InGa4As4P (R3m) | r2SCAN+rVV10 | mass of Mg taken up in step 1 relative to initial sample mass: 5.0 %
Y2Ge (Cmcm) | DFT-r2SCAN | mass of Mg taken up in step 1 relative to initial sample mass: 3.2 %